Calculated properties

Task: estimate the derived from the RPA on formation and cohesion (on PBEsol's orbitals) result for calcium magnesium nitride [P-3m1].
Answer: random-phase approximation (RPA) formation energy E_f normalized per N atom -2.30 eV

Q: What does derived from the RPA on formation and cohesion (on PBEsol's orbitals) give for Mg3CrN4 [Pmn21]?
A: The random-phase approximation (RPA) formation energy E_f normalized per N atom is -1.46 eV.